## Mg$_2$Pb$_3$S$_3$Se$_2$ [Imm2, #44], +2% (001) biaxial strain
WC results
calculated direct gap E$_g$,dir: 1.064 eV

## Al2S2Te [I41md]
DFT (PBEsol) results
harmonic mean of the directional hole effective masses: 1.725 m₀
G$_{VRH}$: 20.11 GPa
Young's modulus E in the Hill approximation: 48.68 GPa
C$_{11}$: 60.58 GPa
C$_{12}$: 9.23 GPa

## PdSi3As2 [P1]
DFT (r2SCAN) results
B/G: 1.59
longitudinal speed of sound: 6.10 km s⁻¹
shear sound velocity: 3.56 km s⁻¹
mean sound velocity v$_m$: 3.95 km s⁻¹
Θ$_D$: 443 K
κ$_{ph}$,min: 1.0 W/mK

## film of cubic RbAu (110) on trigonal BeF$_2$ (10$\bar{1}$1)
r2SCAN+rVV10 with HSE06 band edges results
valence band offset (film relative to the substrate): 8.23 eV
conduction band offset (film relative to the substrate): -2.66 eV

## Ti$_3$Nb$_3$Sb$_2$ [R32, #155]
DFT (r2SCAN) results
magnetic moment: 0.00 μ_B/atom

## LuCuSn [P6$_3$/mmc, #194]
DFT (r2SCAN) results
abs. cross section per particle volume (small sphere in water, 400–700 nm): 19 μm²/μm³
abs. cross section per particle volume (small sphere in water, 700–1350 nm): 4.9 μm²/μm³

## C6H8O4Zn [P-1], electrons
HSE06 with spin–orbit coupling results
600 K Seebeck coefficient when doped to 1e+18 carriers per cubic centimeter: -756 μV K⁻¹
600 K Seebeck coefficient when doped to 1e+19 carriers per cubic centimeter: -558 μV K⁻¹
600 K Seebeck coefficient when doped to 1e+20 carriers per cubic centimeter: -360 μV K⁻¹
600 K Seebeck coefficient when doped to 1e+21 carriers per cubic centimeter: -168 μV K⁻¹

## monoclinic ScOF [P21/c]
Boltzmann equation in the hybrid HSE06 results
wave-like tunneling fraction of κ$_L$ at room temperature from the Boltzmann transport equation with HSE06: 8.10 %
max-to-min anisotropy ratio of the phonon thermal conductivity at room temperature from HSE06 BTE calculations: 1.53
κ$_L$ along the lowest-κ direction at room temperature (HSE06, BTE): 5.75 W/mK
avg. phonon linewidth/frequency (300 K, BTE, HSE06): 2.10 %
κ$_l$,avg (HSE06, T = 300 K): 7.26 W/mK

## BaLaFe$_2$O$_6$ [P4/mmm, #123]
r2SCAN+U results
plasma frequency: 2.42 eV
rms band velocity at the Fermi level: 5.23 ×10⁵ m/s
electrical resistivity times electron MFP: 44.3 ×10⁻¹⁶ Ω m²
min. plasma freq.: 0.42 eV
maximum Drude plasma frequency: 2.95 eV
ρ$_{0λ}$ along the best axis: 29.9 ×10⁻¹⁶ Ω m²

## HfGeO$_4$ (hafnium germanate) [I4$_1$/amd, #141]
DFT (r2SCAN) results
rms atomic displacement of hafnium per Cartesian direction at 298 K: 0.053 Å
rms atomic displacement of germanium per Cartesian direction at 298 K: 0.055 Å
rms atomic displacement of oxygen per Cartesian direction at 298 K: 0.079 Å

## Mn$_6$TeO$_{12}$ (0001) surface [R$\bar{3}$, #148]
DFT (r2SCAN) results
surface formation energy: 0.85 J/m²

## La$_2$Ru$_2$Ga$_3$ [P$\bar{1}$, #2]
DFT (r2SCAN) results
abs. cross section per particle volume (small sphere in water, 400–700 nm): 14 μm²/μm³
abs. cross section per particle volume (small sphere in water, 700–1350 nm): 4.6 μm²/μm³

## TaCoGa [P$\bar{6}$2m, #189]
DFT (r2SCAN) results
remark: metallic, and in good metals electrons carry most of the heat
B/G: 1.89
longitudinal speed of sound: 5.36 km s⁻¹
shear sound velocity: 2.99 km s⁻¹
mean sound velocity v$_m$: 3.33 km s⁻¹
Θ$_D$: 411 K
κ$_{ph}$,min: 1.1 W/mK

## W$_4$MoC$_5$ [P$\bar{6}$m2, #187]
DFT (PBEsol) results
C$_{33}$: 969.4 GPa
C$_{44}$: 311.8 GPa
Hill-averaged Poisson ratio: 0.210

## BaPtCuAl5 [Imm2]
DFT (r2SCAN) results
DOS(E$_F$) (with SOC): 0.28 per eV per atom

## MgBeSe$_2$ [Cm, #8], p-type carriers
r2SCAN with spin–orbit coupling results
600 K Seebeck coefficient when doped to 1e+18 carriers per cubic centimeter: 625 μV K⁻¹
600 K Seebeck coefficient when doped to 1e+19 carriers per cubic centimeter: 428 μV K⁻¹
600 K Seebeck coefficient when doped to 1e+20 carriers per cubic centimeter: 243 μV K⁻¹
600 K Seebeck coefficient when doped to 1e+21 carriers per cubic centimeter: 106 μV K⁻¹